Calculated properties

Zn3InAsTe3 [Pmm2] was studied in r²SCAN+rVV10, where its bulk modulus B equals 54 GPa.
Within r2SCAN, Y2Ir5SnSi2 [P4/mbm] is found to have an optical reflectivity R at 450 nm of 41 %, an optical reflectivity R at 550 nm of 50 %, an optical reflectivity R at 633 nm of 57 % and an optical reflectivity R at 650 nm of 58 %.
Within r2SCAN, L21 AlTaNi2 is found to have a magnetic moment per atom of 0.00 μ_B/atom.
Within r²SCAN+SOC, AgNO2 [C2] is found to have a valence-band spin splitting of 4 meV, a valence-band spin-splitting constant of 0.11 eV Å and an energy separation of the spin-split conduction bands of 26 meV.
CuAgWNb [Pmm2] was studied in LDA, where its cell volume per atom equals 15.0 Å³/atom.
Within r2SCAN, SnBeAg2Se4 [I-4] is found to have a refractive index n⊥ for polarisation normal to c of 2.877 and a nc of 2.879.
amorphous As50Sn15Sb5Te30 was studied in r²SCAN+rVV10 (remark: a learned potential made the glass; this method failed its lab check; its conductivities tend to be low), where its Allen–Feldman (AF) thermal conductivity at T = 300 K equals 0.164 W/m-K and its thermal diffusivity α at 300 K equals 0.122 mm²/s.
Within HSE06+SOC, electrons in K2AgBi [Cmcm] is found to have a maximum power factor divided by relaxation time at 300 K of 3.4 ×10¹⁰ W/(m K² s), a maximum power factor divided by relaxation time at 600 K of 19 ×10¹⁰ W/(m K² s) and a maximum power factor divided by relaxation time at 900 K of 44 ×10¹⁰ W/(m K² s).
PdHg6 [R-3m] was studied in PET-OMat-S (machine-learned potential) (remark: without LO-TO splitting), where its ω_max(Γ) equals 127 cm⁻¹.
TaCu2Zn3 [P4/mmm] was studied in r2SCAN, where its dNN(Cu–Zn) equals 2.52 Å and its dNN(Ta–Zn) equals 2.80 Å.
Within r2SCAN, MnNdGeH [P4/nmm] is found to have a cell volume per atom of 16.7 Å³/atom.
Within r²SCAN with HSE06 band edges, O vacancy in Al2Ge2O7 [C2/c] (site 4e at 0 0.67 0.25, in the growth that favours it most) is found to have a defect formation enthalpy with the Fermi energy at midgap of 0.62 eV.
V3SrK2F12 [C2/m] was studied in HSE06, where its calculated bandgap energy equals 0.93 eV.
Within r2SCAN, ZnIrRhNb [I-4m2] is found to have a zz component of the Zn electric-field-gradient tensor in its principal axis system of -0.11 ×10²¹ V/m², an asymmetry parameter η of the Zn EFG tensor of 0.00 and an absolute value of the nuclear quadrupole coupling constant of zinc of 0.328 MHz.
V5B2As [I4/mcm] was studied in r2SCAN, where its real permittivity ε′ at 633 nm equals 1.2 and its imaginary part of the dielectric function at 633 nm equals 24.
Electron transport in YSb3S6 [P21/m] was studied in r²SCAN+SOC (remark: The undoped crystal's own electrons and holes change the coefficient by 10 μV/K or more up to 10¹⁸ per cm³ at 900 K, and the second set's often at heavier doping and lower temperature too. Those values hang on the gap, and on giving electrons and holes the same relaxation time. r2SCAN usually makes a gap too narrow. HSE06 gives these bands a gap of 1.49 eV), where its Seebeck coefficient S at T = 300 K and doping concentration 1e+18 cm⁻³ equals -491 uV/K, its Seebeck coefficient S at T = 300 K and doping concentration 1e+19 cm⁻³ equals -294 uV/K, its Seebeck coefficient S at T = 300 K and doping concentration 1e+20 cm⁻³ equals -106 uV/K and its Seebeck coefficient S at T = 300 K and doping concentration 1e+21 cm⁻³ equals -18 uV/K.